Computed values

GaAg3 (Pm-3m) was studied in rVV10, where its volume of the conventional unit cell (4 atoms) equals 71.71 Å³. tetragonal GaBSb$_2$ (P-4m2, No. 115) was studied in PET-OMAD-S (machine-learned potential), where its unit-cell volume (Z = 1) equals 90.88 Å³. trigonal thallium lead neptunium bromide TlPbNpBr$_6$ (P-31c, No. 163) was studied in r2SCAN+U, where its unit cell volume (Z = 2) equals 718.7 Å³. Within r²SCAN, Si3O4F4 (I-42d) is found to have a conventional cell volume of 724.2 Å³ and a number of atoms in the cell of 44. cubic perovskite RbGeI$_3$ was studied in GGA-PBE, where its cell volume V (5 atoms) equals 214.3 Å³. tetragonal silver zinc aluminum oxide AgZn$_2$AlO$_4$ (I-42m, No. 121) was studied in r²SCAN, where its cell volume V equals 193.8 Å³ and its number of atoms in the cell equals 16. Within r²SCAN, tetragonal AgAlSi$_2$As$_4$ (I-4, No. 82) is found to have a cell volume of 356.3 Å³ and a number of formula units Z of 2. orthorhombic IrSn intermetallic (Cmcm, No. 63) was studied in GGA-PBEsol, where its cell volume (8 atoms) equals 153.1 Å³. Pt12Al3Ga (P-42m) was studied in MACE-MPA-0 (machine-learned potential), where its volume of the unit cell equals 243.2 Å³ and its number of formula units Z equals 1. Within r²SCAN, tetragonal zirconium cobalt rhodium silicide ZrCoRhSi$_2$ (I-4m2, No. 119) is found to have a conventional cell volume of 143.5 Å³, a number of atoms in the cell of 10 and a volume per atom of 14.35 Å³. monoclinic TiNb$_4$ intermetallic (C2/m, No. 12) was studied in PET-OMAD-S (machine-learned potential), where its volume of the conventional unit cell (Z = 2) equals 172.8 Å³. rhombohedral Mo$_7$Co$_6$ intermetallic (R-3m, No. 166) was studied in r²SCAN, where its cell volume (hexagonal axes) equals 503.0 Å³, its number of formula units Z equals 3 and its volume per atom equals 12.90 Å³.